First-principles data

| compound | symmetry | theory | result |
|---|---|---|---|
| PaPuSe4 | No. 123 | r2SCAN+rVV10 | Se-site Vzz -4.39 ×10²¹ V/m²; asymmetry parameter of the electric field gradient at Se 0.71 |
| Sc2TiRh5Si2 | No. 127 | r2SCAN | Sc-site Vzz -1.56 ×10²¹ V/m²; asymmetry parameter of the electric field gradient at Sc 0.68; absolute value of eQV_zz/h at the scandium nucleus 8.27 MHz; highest nuclear quadrupole resonance frequency of scandium 1.69 MHz; Ti-site Vzz -1.93 ×10²¹ V/m²; asymmetry parameter of the electric field gradient at Ti 0.00 |
| KNiAsF6 | No. 143 | r2SCAN+U | K-site Vzz -1.49 ×10²¹ V/m²; asymmetry parameter of the electric field gradient at K 0.00; absolute value of eQV_zz/h at the potassium nucleus 2.17 MHz; highest nuclear quadrupole resonance frequency of potassium 1.09 MHz; Ni-site Vzz 0.91 ×10²¹ V/m²; asymmetry parameter of the electric field gradient at Ni 0.00 |
| RbAcTe4 | P4/nbm | r2SCAN+rVV10 | Te-site Vzz 75.8 ×10²¹ V/m²; asymmetry parameter of the electric field gradient at Te 0.09 |
| Sc2CoIr5B2 | No. 127 | r2SCAN | B-site Vzz 0.38 ×10²¹ V/m²; absolute value of eQV_zz/h at the boron nucleus 0.371 MHz; highest nuclear quadrupole resonance frequency of boron 0.187 MHz |
| LiZnPO4 | No. 33 | r2SCAN | Li-site Vzz 0.062 ×10²¹ V/m²; asymmetry parameter of the electric field gradient at Li 0.87; absolute value of eQV_zz/h at the lithium nucleus 0.060 MHz; highest nuclear quadrupole resonance frequency of lithium 0.034 MHz; Zn-site Vzz 2.06 ×10²¹ V/m²; asymmetry parameter of the electric field gradient at Zn 0.79 |
| Mg2CuIn | No. 139 | r2SCAN | Mg-site Vzz 0.17 ×10²¹ V/m²; asymmetry parameter of the electric field gradient at Mg 0.00; absolute value of eQV_zz/h at the magnesium nucleus 0.797 MHz; highest nuclear quadrupole resonance frequency of magnesium 0.239 MHz; Cu-site Vzz 0.94 ×10²¹ V/m²; asymmetry parameter of the electric field gradient at Cu 0.00 |
| KIn5Cl6 | No. 12 | r2SCAN+rVV10 | K-site Vzz 2.01 ×10²¹ V/m²; asymmetry parameter of the electric field gradient at K 0.35; absolute value of eQV_zz/h at the potassium nucleus 2.94 MHz; highest nuclear quadrupole resonance frequency of potassium 1.50 MHz |
| Ca3NiZn | No. 12 | r2SCAN | Ni-site Vzz -1.62 ×10²¹ V/m²; asymmetry parameter of the electric field gradient at Ni 0.20; absolute value of eQV_zz/h at the nickel nucleus 6.36 MHz; highest nuclear quadrupole resonance frequency of nickel 3.20 MHz; Zn-site Vzz -1.12 ×10²¹ V/m²; asymmetry parameter of the electric field gradient at Zn 0.95 |
| Ni6SnSb | No. 25 | r2SCAN | Sn-site Vzz -0.48 ×10²¹ V/m²; asymmetry parameter of the electric field gradient at Sn 0.99; Sb-site Vzz 1.71 ×10²¹ V/m²; asymmetry parameter of the electric field gradient at Sb 0.12; absolute value of eQV_zz/h at the antimony nucleus 22.4 MHz; highest nuclear quadrupole resonance frequency of antimony 6.71 MHz |
| Al2Ge2O7 | No. 14 | r2SCAN | Al-site Vzz -1.62 ×10²¹ V/m²; asymmetry parameter of the electric field gradient at Al 0.71; absolute value of eQV_zz/h at the aluminum nucleus 5.75 MHz; highest nuclear quadrupole resonance frequency of aluminum 1.60 MHz; Ge-site Vzz -8.18 ×10²¹ V/m²; asymmetry parameter of the electric field gradient at Ge 0.75 |
| Ba2GaAl3 | No. 25 | r2SCAN | Ga-site Vzz 6.41 ×10²¹ V/m²; asymmetry parameter of the electric field gradient at Ga 0.04; absolute value of eQV_zz/h at the gallium nucleus 26.5 MHz; highest nuclear quadrupole resonance frequency of gallium 13.2 MHz |
| AgCuInF6 | C2/c | r2SCAN+U | Ag-site Vzz 3.42 ×10²¹ V/m²; asymmetry parameter of the electric field gradient at Ag 0.18; Cu-site Vzz 29.0 ×10²¹ V/m²; asymmetry parameter of the electric field gradient at Cu 0.05; absolute value of eQV_zz/h at the copper nucleus 154 MHz; highest nuclear quadrupole resonance frequency of copper 77.3 MHz |
| C10H6CuN6O8 | No. 2 | r2SCAN+rVV10 | Cu-site Vzz -18.3 ×10²¹ V/m²; asymmetry parameter of the electric field gradient at Cu 0.03; absolute value of eQV_zz/h at the copper nucleus 97.2 MHz; highest nuclear quadrupole resonance frequency of copper 48.6 MHz |
| AlPS4 | P-42c | r2SCAN+rVV10 | S-site Vzz 18.1 ×10²¹ V/m²; asymmetry parameter of the electric field gradient at S 0.48; absolute value of eQV_zz/h at the sulfur nucleus 30.4 MHz; highest nuclear quadrupole resonance frequency of sulfur 15.8 MHz |
| Ta2CTe2 | No. 164 | r2SCAN+rVV10 | Te-site Vzz -14.2 ×10²¹ V/m²; asymmetry parameter of the electric field gradient at Te 0.00 |